{"formula": "GeSb2Se4", "sg": "R-3m", "xc": "r2SCAN+rVV10", "electron affinity of an isolated layer [eV]": 4.66, "layer thickness z_max − z_min from atomic coordinates [angstrom]": 10.10, "strain ε of the layer when freed from the bulk [%]": -0.2, "repeat distance per layer in the bulk [angstrom]": 12.89, "closest interlayer contact distance [angstrom]": 3.65}